First-principles data

Mg3Cd (space group Fm-3m, cubic) by DFT-PBEsol -> cell volume 340.5 Å³, number of formula units Z 4
Hf4Zr2GaBi2 (space group Amm2) by SCAN+rVV10 -> volume of the unit cell 389.0 Å³, number of formula units Z 2, volume per atom 21.61 Å³
Pt6Cu5As (space group Immm) by DFT-r2SCAN -> unit cell volume 330.2 Å³, number of formula units Z 2
ThScSi3Cl (space group Cmcm, orthorhombic) by DFT-r2SCAN -> volume of the unit cell (24 atoms) 483.8 Å³